- SrMg2O3 [No. 59]: r²SCAN density 4.25 g/cm³, energy above competing phases 99 meV/atom, cohesive energy 5.16 eV/atom
- F-43m GaP(110) on R-3 MgTiO3(01-12): r2SCAN+rVV10 with HSE06 band edges valence offset (film less substrate) 2.90 eV, conduction offset (film less substrate) -0.151 eV
- AgInSeS [No. 9], electrons in the conduction band: HSE06 + spin-orbit coupling Seebeck coefficient at 900 K (doping 1e+18 per cm³) -389 μV/K, Seebeck coefficient at 900 K (doping 1e+19 per cm³) -202 μV/K, Seebeck coefficient at 900 K (doping 1e+20 per cm³) -72 μV/K
- Ru2Ge [No. 71]: PET-MAD-S 1.6 (machine-learned potential) formation energy 0.07 eV per atom
- RbKAgCl3 [No. 11]: r2SCAN+rVV10 electron effective mass 0.77 electron masses
- PtRuO4 [Cmmm]: r²SCAN density 9.30 g/cm³, energy above competing phases 7 meV/atom, cohesive energy 4.81 eV/atom, states at Fermi level 0.06 per eV per atom
- La4As2O3S6 [No. 45]: r²SCAN highest polar longitudinal frequency 503 cm-1
- Ca4ZnO5 [No. 79]: r2SCAN, for one domain at 0 K size of the longitudinal piezoelectric coefficient d along c 7.7 pC/N
- In2Tc2O7 [No. 227], double counting: following, bands: r2scan, kelvin: 600: r2SCAN+DMFT at 600 K magnetic ions' share of the states at the poorer edge of the gap by DMFT, taken as 0 if there is no gap or a wide band sets it 59 %
- BaGa3Cr9O19 [P63mc]: r2SCAN+U shifted to the HSE06 gap refractive index at 589 nm (across c) 2.17, refractive index at 589 nm (along c) 2.13
- Ni5Ru [No. 59]: r2SCAN + spin-orbit coupling magnetic anisotropy constant 0.13 MJ/m³, magnetic hardness parameter 0.42, bound on the energy product 175 kJ/m³, spin magnetisation 0.99 T
- Tl3Cu3Ta2S8 [No. 5], Eu on the Cu site (EuCu), site 4c at 0.13 0.25 0.68: r2SCAN+rVV10 with HSE06 band edges transition level above valence band (+1/0) 2.31 eV, transition level below conduction band (+1/0) 0.31 eV
- Mg2Nb2VO8 [No. 15]: r2SCAN+U magnetic moment 0.00 μB per atom
- KBiTe2 [No. 166]: r2SCAN+rVV10 vibrational free energy (50 K) 14 meV/atom, vibrational free energy (100 K) 6 meV/atom, vibrational free energy (200 K) -27 meV/atom, vibrational free energy (298 K) -72 meV/atom, vibrational free energy (600 K) -255 meV/atom, vibrational free energy (1000 K) -558 meV/atom
- NiPd6Se4 [No. 18]: r²SCAN magnetic moment 0.00 μB per atom
- silicon lanthanum yttrium scandium oxide glass (Si0.69La0.13Y0.12Sc0.06O1.845): r²SCAN (remark: a learned potential made the glass) formation energy -3.159 eV/atom